pyrite-type SiN2, +2.4% uniaxial strain along [001] by GFN1-xTB (tight binding) -> theoretical bandgap 6.8 eV
RbK2Au3As2 in No. 166 by r2SCAN+rVV10 -> VB1–VB2 splitting 0.00 eV
Ba2CaAl2P4 in No. 12, vacant Ca site by r2SCAN+rVV10 with HSE06 band edges (remark: further charges may be stable) -> 0–0 transition energy for electron capture starting from charge state +2 0.55 eV, reorganization energy for electron capture by the q = +2 defect 0.77 eV, mean energy of the phonons coupled to electron capture by a center of charge +2 12 meV, lower bound on the HR factor for electron capture at charge +2 63.8, classical electron capture barrier for charge state +2 0.02 eV
K2AgInCl6 in No. 14 by r2SCAN+rVV10 -> E above hull 0.0 meV per atom, atomization energy per atom 3.23 eV/atom, D_calc 3.29 g/cm³
(100)-oriented CaNbIr2Al surface in No. 119, 6.2 Å film by DFT-r2SCAN -> N(E) within ~0.2 eV of EF 0.651 states/eV per atom
YScPdAg in No. 216 by DFT-r2SCAN -> real part ε1 of the complex permittivity for 633 nm light -4.8, Im(ε) at 633 nm 8.6
Ca2SnSe4 in Cmmm by r2SCAN+rVV10 shifted to the HSE06 gap -> theoretical absorption onset relative to the band gap 0.22 eV, direct absorption edge (α = 10 μm⁻¹) 2.68 eV, coefficient of direct absorption for 589 nm light 4.2 per μm, theoretical maximum power conversion efficiency of a 0.5 μm thick solar cell from direct absorption 27.3 %
Mn2Pt3S6 in No. 166 by DFT-r2SCAN -> D_calc 6.13 g/cm³, E_hull (compound itself excluded from the hull) 107 meV per atom, atomization energy per atom 4.37 eV/atom, DOS at the Fermi level 0.38 per eV per atom
ordered Rb0.5Na0.5ScS2 in No. 187 by DFT-HSE06 -> D_calc 3.042 g/cm³, mean nearest-neighbour (NN) spacing 2.725 Å, lattice constant a 3.797 Å, cell length c 14.28 Å, average of the 6 shortest interatomic distances from the Na site 2.912 Å
TiNbRhAu in No. 99 by DFT-r2SCAN -> volume-normalised absorption cross-section of a small spherical particle in water over 400–700 nm 14 μm²/μm³, volume-normalised absorption cross-section of a small spherical particle in water over 700–1350 nm 4.2 μm²/μm³
MgIrNbO6 in No. 102 by DFT-r2SCAN -> Vzz at the Mg nucleus -1.01 ×10²¹ V/m², Mg-site field-gradient asymmetry parameter 0.75, Mg NQCC (absolute value) 4.87 MHz, highest Mg NQR frequency 1.34 MHz, Vzz at the Nb nucleus 7.02 ×10²¹ V/m², Nb-site field-gradient asymmetry parameter 0.53
La2MnRh3Ge4 in No. 115, neutral vacant Ge site, site 2g at 0 0.5 0.87, Ge-rich by DFT-r2SCAN -> formation energy E_f 2.1 eV
Fr3Rb2(O2)4 in No. 12 by r2SCAN+rVV10 -> Vzz at the Rb nucleus -6.89 ×10²¹ V/m², Rb-site field-gradient asymmetry parameter 0.51, Rb NQCC (absolute value) 22.2 MHz, highest Rb NQR frequency 11.6 MHz
ordered Al2Se2Te0.5S0.5 in No. 25, +3% biaxial strain in the (100) plane by CHGNet 0.3.0 (machine-learned potential) -> V/N 29 Å³/atom
Y2OS2 in No. 14, Nd substituting for Y, site 4e at 0.36 0.55 0.25 by r2SCAN with HSE06 band edges (remark: 4f levels left out) -> (+/0) level relative to the valence band maximum 0.09 eV, (+/0) level's depth below the conduction band minimum 3.49 eV
zinc-blende GaP in F-43m, S on P's site next to S on P's site by DFT-HSE06 (remark: shallow levels aren't counted) -> highest charge state in which the defect is stable 2 e
BGO (BGO), neutral vacant O site, O-rich by DFT-r2SCAN -> defect formation energy without geometry optimisation 4.20 eV, ΔM_net 0.0 μB
orthorhombic ScAlN2(100) [wurtzite (11-20)]/monoclinic HZO(102) [ferroelectric hafnia (210)], lattice match 3 by r2SCAN+rVV10 with HSE06 band edges -> hole barrier from ScAlN2 into HfZrO4 1.38 eV, electron barrier from HfZrO4 into ScAlN2 -0.127 eV
gallium(III) nitride, vacant N site next to a vacant Ga site by DFT-r2SCAN (remark: a lower state of v_Ga–v_N(+2) may be missing) -> (3+/2+) level relative to the valence band maximum -0.50 eV, (2+/+) level relative to the valence band maximum 0.35 eV
B2 TbZn(110) on top of layered lithium niobite (0001), lattice match 2 by r2SCAN+rVV10 with HSE06 band edges (remark: this method failed a lab check: a barrier's change between two metals on one substrate; 4f levels left out) -> electron injection barrier 0.854 eV, hole injection barrier 1.50 eV
Mg4Cu3 in No. 139 by DFT-r2SCAN -> imaginary part of the interband dielectric function at 0.5 eV 47, imaginary part of the interband dielectric function at 0.75 eV 20, imaginary part of the interband dielectric function at 1 eV 14, imaginary part of the interband dielectric function at 1.25 eV 26, imaginary part of the interband dielectric function at 1.5 eV 32, imaginary part of the interband dielectric function at 2 eV 16
calcio-olivine (C2S), As substituting for Si by r2SCAN with HSE06 band edges -> (+/-) level relative to the valence band maximum 3.88 eV, (+/-) level's depth below the conduction band minimum 2.05 eV
Ba2Pt4Ga3Si in No. 115 by DFT-r2SCAN -> number of 4p electrons per gallium atom in filled states 2.2, centroid of the occupied Ga 4p PDOS (EF = 0) -3.32 eV, number of 3p electrons per silicon atom in filled states 2.9, centroid of the occupied Si 3p PDOS (EF = 0) -3.24 eV
KSnAs in No. 186, at 300 K by r2SCAN+rVV10 -> phonon frequency below which 50% of the heat is carried 44 cm-1, phonon frequency below which 90% of the heat is carried 81 cm-1